Q: What does DFT (r2SCAN) give for a neutral oxygen monovacancy in ordered Hf$_{0.875}$Ti$_{0.125}$O$_{2}$ [P1, No. 1] (site 1a at 0.59 0.86 0.24, O-rich)?
A: The energy of formation with atoms fixed at their unrelaxed positions is 6.24 eV and the change in net magnetisation is 0.0 μ_B.

Q: What does DFT (r2SCAN) give for a neutral yttrium monovacancy in NiYGe$_{3}$ [Cmmm, No. 65] (Y-rich)?
A: The energy of formation with atoms fixed at their unrelaxed positions is 4.10 eV and the change in net magnetisation is 0.0 μ_B.

Task: estimate the r2SCAN+rVV10 result for a neutral O vacancy in Ca4Bi2O [I4/mmm] (O-rich).
Answer: energy of formation with atoms fixed at their unrelaxed positions 6.91 eV and change in net magnetisation 0.0 μ_B

Task: estimate the DFT (r2SCAN) result for a neutral gadolinium monovacancy in GdSr$_{2}$O$_{4}$ [Pbam, No. 55] (Gd-rich).
Answer: energy of formation with atoms fixed at their unrelaxed positions 13.84 eV and change in net magnetisation -8 μ_B

Q: What does DFT (r2SCAN) give for a neutral palladium monovacancy in Pd$_{2}$TlSe$_{3}$ [P-3m1, No. 164] (site 3e at 0.5 0 0, Pd-rich)?
A: The energy of formation with atoms fixed at their unrelaxed positions is 2.45 eV and the change in net magnetisation is 0.0 μ_B.

Task: estimate the DFT (r2SCAN) result for a neutral Al vacancy in cubic LaAlO3 [Pm-3m] (Al-rich).
Answer: energy of formation with atoms fixed at their unrelaxed positions 14.34 eV and change in net magnetisation 1 μ_B

Q: What does DFT (r2SCAN) give for a neutral N vacancy in Zr3ZnN [Cmcm] (N-rich)?
A: The energy of formation with atoms fixed at their unrelaxed positions is 5.10 eV and the change in net magnetisation is 0.0 μ_B.

Q: What does r2SCAN+rVV10 give for a neutral oxygen monovacancy in C$_{20}$H$_{12}$CuN$_{2}$O$_{4}$ [C2/c, No. 15] (site 8f at 0.09 0.48 0.22, O-rich)?
A: The energy of formation with atoms fixed at their unrelaxed positions is 4.65 eV.